DFT results

| Crystal | Space group | Theory | Remark | Result |
|---|---|---|---|---|
| KBiO₃ | #148 | HSE | - | cell volume V (hexagonal axes) 511.8 Å³; number of atoms in the cell 30; volume per atom 17.06 Å³ |
| K₂ThSnS₄ | #10 | PET-MAD-S 1.6+D3(BJ) (machine-learned potential) | - | unit-cell volume (Z = 1) 219.5 Å³ |
| Pb₂MnTeO₆ | #225 | r²SCAN | not the ground state | unit-cell volume (40 atoms) 529.6 Å³ |
| GeSiO₄ | #65 | rigid-ion Morse (force field) | - | cell volume (12 atoms) 106.4 Å³; volume per atom 8.868 Å³ |
| TiRhZn | #63 | r²SCAN | - | unit cell volume 178.1 Å³; number of formula units Z 4; volume per atom 14.84 Å³ |
| CDO-type zeolite SiO₂ | #63 | r²SCAN | - | cell volume V (108 atoms) 1987 Å³ |
| Li₂PtGa | #216 | r²SCAN | - | volume of the unit cell 217.3 Å³; number of atoms in the cell 16 |
| Pa3ZrN4 | Cmmm | r²SCAN | - | unit cell volume 228.8 Å³; number of formula units Z 2; volume per atom 14.30 Å³ |
| MgPt(CN)2 | C2/c | GGA-PBEsol | - | volume of the conventional unit cell 334.3 Å³; number of formula units Z 4 |
| CuVO₃ | #15 | r²SCAN+U | - | volume of the unit cell 478.4 Å³; number of formula units Z 8 |
| Ti₄Si₂CN | #164 | MACE-MPA-0 (machine-learned potential) | - | conventional cell volume (8 atoms) 101.3 Å³ |
| RbTaO₃ | #148 | r²SCAN+rVV10 | - | conventional cell volume (hexagonal axes) 481.8 Å³; number of atoms in the cell 30 |
| TaNb3N4 | C2/m | MACE-MPA-0 (machine-learned potential) | - | conventional cell volume (16 atoms) 178.6 Å³ |
| W2MoSiC4 | P3m1 | r²SCAN | - | unit cell volume 96.97 Å³; number of atoms in the cell 8 |
| ZrSi₂O₆ | #21 | GGA-PBE | - | cell volume V (Z = 2) 314.0 Å³ |
| ScFe2In | Pmma | r²SCAN | - | volume of the conventional unit cell (Z = 2) 137.0 Å³ |
| ScTiO | P4/nmm | r²SCAN | - | unit cell volume 79.53 Å³; number of formula units Z 2 |
| C8H12S4 | P-1 | r²SCAN+D3(BJ) | - | cell volume 263.3 Å³; number of formula units Z 1 |
| Sn7S5Se2 | R-3m | r²SCAN | - | volume of the unit cell (hexagonal axes) 1061 Å³; number of formula units Z 3 |
| CuBSSe | #24 | PET-OMat-S (machine-learned potential) | - | conventional cell volume (16 atoms) 249.8 Å³ |
| Li₂V₂O₅(SO₄) | #9 | r²SCAN+U | - | unit cell volume 730.2 Å³; number of atoms in the cell 56 |
| Ba3Co10O17 | R-3m | r²SCAN+rVV10 | - | cell volume V (hexagonal axes, 90 atoms) 978.3 Å³ |
| TiTaV2O8 | P2/m | GGA-PBE | - | unit-cell volume (Z = 1) 130.1 Å³ |
| LaCu₃SbS₂ | #40 | r²SCAN | - | conventional cell volume 566.7 Å³; number of atoms in the cell 28; volume per atom 20.24 Å³ |